First-principles data

r2SCAN + spin-orbit coupling gives ZnPdTeO6 [P-31c, trigonal] a σ/τ at zero doping and T = 900 K of 0.00019 ×10¹⁸ per Ω m s.